crystal, symmetry, method, remark, result
Pt5TlP, "P4/mmm, #123", r2SCAN meta-GGA, -, net moment 0.00 μB/formula unit
Pd4Ni, "I4/mmm, #139", r2SCAN meta-GGA, -, magnetic moment 2.14 μB per formula unit
CdFeC2O6, "R-3, #148", DFT (PBEsol), another spin order may be lower, total spin moment per formula unit 4.0 μB
La4O4Se3, "Amm2, #38", HSE06+D3, -, magnetic moment per formula unit 0.00 μB